Crystal & Symmetry & System & Functional & Remark & Result \\
\hline
AsPO4 & Pnma & P 2p core level, reference: CoP, in space group 62 & DFT (r2SCAN) & - & core-electron binding energy (CEBE) measured from the VB top 131.15 eV; XPS chemical shift 1.65 eV; initial-state contribution to the core-level shift -0.93 eV; relaxation contribution to the binding energy shift 2.58 eV \\
Ti6Pt5Ga & C2/m & - & DFT (r2SCAN) & - & plasma frequency 3.20 eV; root-mean-square Fermi velocity 3.21 ×10⁵ m/s; electrical resistivity times electron MFP 17.0 ×10⁻¹⁶ Ω m²; minimum unscreened plasma frequency 2.65 eV; largest intraband plasma frequency 3.59 eV; resistivity scaling figure of merit ρλ for the best axis 13.9 ×10⁻¹⁶ Ω m² \\
VMnFe2 & F-43m & - & DFT (r2SCAN) & - & bare Drude plasma energy 4.33 eV; energy of the lowest plasmon mode 9.38 eV; solar absorptance of an opaque sample 41 %; visible light transmittance of a 10 nm film 15 %; average imaginary part of the interband relative permittivity (800–2500 nm) 37 \\
RuNiCoNb & Pmmm, #47 & - & DFT (r2SCAN) & - & formation energy from the elements -0.2 eV per atom \\
paracostibite (CoSbS) & - & - & r2SCAN shifted to the HSE06 gap & - & index of refraction for a-polarized light (589 nm) 5.25; b-axis refractive index at 589 nm 5.99; refractive index n in the crystallographic c direction at λ = 589 nm 5.54 \\
Zr$_{5}$C$_{4}$ & R$\bar{3}$m, #166 & (10$\bar{1}$4) surface, outermost layer Zr (out of ZrC), subsurface C (out of ZrC), Zr (out of ZrC), C (out of ZrC) and Zr & DFT (r2SCAN) & - & surface energy γ 2.2 J m-2 \\
Co$_{3}$Si & P6$_{3}$/mmc, #194 & germanium-on-silicon substitution (GeSi), 1-in-6 replacement & hybrid DFT (HSE06) & - & electronic DOS in a window of about ±0.4 eV centered on the Fermi energy 0.498 states/eV per atom \\
Sc4Cu7Be & P-3m1 & - & DFT (r2SCAN) & - & D$_{calc}$ 6.06 g/cm³; formation energy ΔE$_{cp}$ relative to the most competing phases 16 meV per atom; cohesive energy 4.16 eV per atom; Fermi-level density of states 0.66 per eV per atom \\
L12 PtNi$_{3}$ & - & (211) surface & DFT (r2SCAN) & - & surface energy γ 2.2 J m-2 \\
LaCe2UO8 & Pmmm & - & hybrid DFT (HSE06) & - & size of the largest magnetic moment inside any uranium atomic sphere 0.88 Bohr magnetons \\
GaAgSi$_{2}$As$_{2}$P$_{2}$ & C2, #5 & - & DFT (r2SCAN) & - & magnetic moment 0.0 Bohr magnetons per atom \\
Zn$_{3}$Mg$_{2}$Sc & P$\bar{3}$m1, #164 & - & DFT (r2SCAN) & - & occupation n_3d per Sc atom 2.5; centroid of the occupied Sc 3d PDOS (E$_{F}$ = 0) -1.72 eV; occupation n_3d per Zn atom 10; centroid of the occupied Zn 3d PDOS (E$_{F}$ = 0) -7.58 eV \\
wadeite (ZrK$_{2}$Si$_{3}$O$_{9}$) & - & barium-on-potassium substitution (BaK) & r2SCAN with HSE06 band edges & further charges may be stable & (+/0) thermodynamic transition level above the valence band edge 5.36 eV; (+/0) thermodynamic transition level below the conduction band edge 1.32 eV \\
allabogdanite (Fe2P) & Pnma & - & DFT (r2SCAN) & - & elastic constant C$_{44}$ 110 GPa; elastic constant C$_{55}$ 112 GPa; elastic constant C$_{66}$ 104 GPa \\
In$_{5}$LaCa$_{4}$ & P4/mmm, #123 & - & DFT (r2SCAN) & - & formation energy from the elements -0.6 eV per atom \\
Y$_{3}$LaSe$_{4}$ & P6$_{3}$/mmc, #194 & - & r2SCAN+rVV10 & - & density of states at the Fermi level 0.49 per eV per atom \\